First-principles data

With r²SCAN+U, we obtain for VOF (P21/c) an effective valence band density of states (300 K) of 7.6e+20 cm⁻³, a ΔE to next VB (same spin) of 0.00 eV and an energy distance to the opposite-spin VBM of 2.59 eV. With r2SCAN, we obtain for Ra2AmF8 (C2/m) an effective valence band density of states (300 K) of 6.3e+20 cm⁻³, a ΔE to next VB (same spin) of 0.03 eV and an energy distance to the opposite-spin VBM of 0.78 eV. Calculations on AgFe2Cl6 (C2) with r²SCAN+U+rVV10 yield an effective valence band density of states (300 K) of 2e+20 cm⁻³, a ΔE to next VB (same spin) of 0.20 eV and an energy distance to the opposite-spin VBM of 0.02 eV. Calculations on MnFeF5·2H2O (Imma) with r²SCAN+U yield an effective valence band density of states (300 K) of 1.9e+20 cm⁻³, a ΔE to next VB (same spin) of 0.03 eV and an energy distance to the opposite-spin VBM of 1.76 eV. With r²SCAN+U, we obtain for LiY2CrO6 (P21/c) an effective valence band density of states (300 K) of 2.4e+20 cm⁻³, a ΔE to next VB (same spin) of 0.00 eV and an energy distance to the opposite-spin VBM of 0.53 eV. Calculations on NaV2O4 (C2/c) with r²SCAN+U yield an effective valence band density of states (300 K) of 5.6e+19 cm⁻³, a ΔE to next VB (same spin) of 0.38 eV and an energy distance to the opposite-spin VBM of 2.38 eV. Calculations on Ni2TiO4 (Fd-3m) with r²SCAN+U yield an effective valence band density of states (300 K) of 8e+19 cm⁻³, a ΔE to next VB (same spin) of 0.00 eV and an energy distance to the opposite-spin VBM of 0.77 eV. With r²SCAN+rVV10, we obtain for C24H32N6NiO12 (P-1) an effective valence band density of states (300 K) of 2.5e+20 cm⁻³, a ΔE to next VB (same spin) of 0.09 eV and an energy distance to the opposite-spin VBM of 0.34 eV. With r2SCAN, we obtain for Cs3PbPu2O9 (Cm) an effective valence band density of states (300 K) of 3.2e+20 cm⁻³, a ΔE to next VB (same spin) of 0.25 eV and an energy distance to the opposite-spin VBM of 0.34 eV. With r2SCAN, we obtain for CaScPuO6 (P-31c) an effective valence band density of states (300 K) of 1e+20 cm⁻³, a ΔE to next VB (same spin) of 0.13 eV and an energy distance to the opposite-spin VBM of 0.12 eV. Calculations on Na3Ce2SmS6 (C2/m) with r2SCAN yield an effective valence band density of states (300 K) of 1.4e+21 cm⁻³, a ΔE to next VB (same spin) of 0.00 eV and an energy distance to the opposite-spin VBM of 2.03 eV. With r²SCAN+rVV10, we obtain for RbK2Np3S8 (Cm) an effective valence band density of states (300 K) of 1.8e+20 cm⁻³, a ΔE to next VB (same spin) of 0.04 eV and an energy distance to the opposite-spin VBM of 0.62 eV. With r²SCAN+U, we obtain for ScGaCr2O6 (R3) an effective valence band density of states (300 K) of 7.6e+20 cm⁻³, a ΔE to next VB (same spin) of 0.02 eV and an energy distance to the opposite-spin VBM of 1.35 eV. Calculations on Cr2O5 (P2_12_12_1) with r²SCAN+U yield an effective valence band density of states (300 K) of 1.9e+20 cm⁻³, a ΔE to next VB (same spin) of 0.00 eV and an energy distance to the opposite-spin VBM of 1.06 eV. Calculations on CsTi(SO4)2 (P-1) with r²SCAN+U yield an effective valence band density of states (300 K) of 6.2e+20 cm⁻³, a ΔE to next VB (same spin) of 2.30 eV and an energy distance to the opposite-spin VBM of 2.37 eV. With r²SCAN+U+rVV10, we obtain for K6NiCl8 (Fm-3m) an effective valence band density of states (300 K) of 9.5e+20 cm⁻³, a ΔE to next VB (same spin) of 0.00 eV and an energy distance to the opposite-spin VBM of 0.29 eV. Calculations on GdY3(PO4)4 (Cm) with r2SCAN yield an effective valence band density of states (300 K) of 2.1e+20 cm⁻³, a ΔE to next VB (same spin) of 0.01 eV and an energy distance to the opposite-spin VBM of 0.00 eV. Calculations on Rb2K3PuO6 (C2/m) with r2SCAN yield an effective valence band density of states (300 K) of 6e+20 cm⁻³, a ΔE to next VB (same spin) of 0.00 eV and an energy distance to the opposite-spin VBM of 0.08 eV. With r²SCAN+U, we obtain for Sr2NiV11O22 (Pm) an effective valence band density of states (300 K) of 3.7e+20 cm⁻³, a ΔE to next VB (same spin) of 0.00 eV and an energy distance to the opposite-spin VBM of 0.06 eV. Calculations on LaCrMoO6 (P-31c) with r²SCAN+U yield an effective valence band density of states (300 K) of 2.9e+20 cm⁻³, a ΔE to next VB (same spin) of 0.00 eV and an energy distance to the opposite-spin VBM of 1.39 eV. With r²SCAN+U, we obtain for Li2CaNiF6 (R3) an effective valence band density of states (300 K) of 4e+21 cm⁻³, a ΔE to next VB (same spin) of 0.00 eV and an energy distance to the opposite-spin VBM of 0.20 eV.